Computed values

Formula & Symmetry & Theory & Remark & Result \\
\hline
Tl₂PtF₆ & Fm-3m & r²SCAN & - & conventional cell volume 623.4 Å³; number of atoms in the cell 36 \\
Nb₂CrZn & P4/mmm & r2SCAN+rVV10 & - & unit cell volume 61.04 Å³; number of formula units Z 1 \\
calcium scandate & Fd-3m & CAM-B3LYP & - & unit cell volume (56 atoms) 746.7 Å³ \\
Ag₃NiNbO₅ & P2/c & r2SCAN+U & - & unit-cell volume (80 atoms) 1095 Å³; volume per atom 13.69 Å³ \\
Zr₂Si₂TeSe & P4mm & MACE-MPA-0 (machine-learned potential) & doubtful: it relaxed to a cell whose proportions differ from the given one's by over 8% & conventional cell volume 120.1 Å³; number of formula units Z 1 \\
Cu₃ZrO₄ & P1 & r²SCAN & - & unit cell volume (Z = 10) 881.6 Å³ \\
TaRh₂Al₃ & P4/mmm & MACE-MPA-0 (machine-learned potential) & - & cell volume 87.29 Å³; number of formula units Z 1 \\
Sn2TiO4 & P-3m1 & BEEF-vdW & - & unit cell volume (14 atoms) 248.6 Å³ \\
VNO₅ & P4/nmm & HSE06+D3 & - & conventional cell volume (Z = 2) 147.2 Å³ \\
KCuSiC & P4mm & r²SCAN & - & unit cell volume 112.2 Å³; number of atoms in the cell 4 \\
Ni₃Sn & I4/mmm & PET-OMat-S (machine-learned potential) & - & volume of the conventional unit cell (8 atoms) 103.4 Å³; volume per atom 12.92 Å³ \\
C₅H₅N₃Te & P-1 & r2SCAN+rVV10 & - & conventional cell volume 335.3 Å³; number of formula units Z 2 \\
La₄S₄TeSe & C2/m & HSE & - & cell volume V 692.1 Å³; number of formula units Z 2 \\
rubidium dihydrogen phosphate & P1 & rev-vdW-DF2 & - & volume of the conventional unit cell 113.9 Å³; number of formula units Z 1; volume per atom 14.24 Å³ \\
Sc₅RhIn₄ & P4/mmm & r²SCAN & - & unit cell volume 211.9 Å³; number of formula units Z 1 \\
CdThMo₃O₁₂ & P6₃/m & HSE & - & volume of the unit cell 548.4 Å³; number of atoms in the cell 34; volume per atom 16.13 Å³ \\